First-principles data

MACE-MPA-0 (machine-learned potential) gives ordered Sc0.25Ga0.5Al0.25N (space group P2/m, No. 10) a conventional cell volume of 79.38 Å³, a number of atoms in the cell of 8 and a volume per atom of 9.922 Å³.

PBE0 gives Zn6VO4(PO4)3 (space group P1, No. 1) a conventional cell volume of 351.5 Å³ and a number of atoms in the cell of 26.

DFT-r2SCAN predicts that Ti5VZn2 (space group I4/mmm, No. 139) has a cell volume V (16 atoms) of 257.6 Å³.

DFT-r2SCAN predicts that ScRe4Ge2 (space group P4_2/mnm, No. 136) has a volume of the conventional unit cell (14 atoms) of 224.6 Å³.

DFT-PBEsol gives Ca3Cd (space group P42/n) a volume of the conventional unit cell (32 atoms) of 1093 Å³ and a volume per atom of 34.16 Å³.

DFT-PBEsol gives Sc6Sn2O (space group Fm-3m) a conventional cell volume (36 atoms) of 695.7 Å³ and a volume per atom of 19.32 Å³.

r2SCAN+D3(BJ) gives SiBr3 (space group R-3, No. 148) a volume of the conventional unit cell (hexagonal axes, Z = 6) of 805.5 Å³.

HISS+SOC gives Pt5Ag (space group Cmmm) a cell volume of 183.3 Å³ and a number of formula units Z of 2.

r2SCAN+rVV10 gives GeSi3Te4 (space group R3m, No. 160) a unit-cell volume (hexagonal axes) of 612.5 Å³, a number of formula units Z of 3 and a volume per atom of 25.52 Å³.

DFT-r2SCAN predicts that CdScNpO6 (space group P-31c, No. 163) has a volume of the unit cell (18 atoms) of 243.0 Å³ and a volume per atom of 13.50 Å³.

DFT-r2SCAN gives Cr5Al2C3 (space group R-3m, No. 166) a unit cell volume (hexagonal axes, 30 atoms) of 325.2 Å³ and a volume per atom of 10.84 Å³.

MACE-MPA-0 (machine-learned potential) gives Pd2PtSn4 (space group C2/m) a cell volume of 297.2 Å³ and a number of atoms in the cell of 14.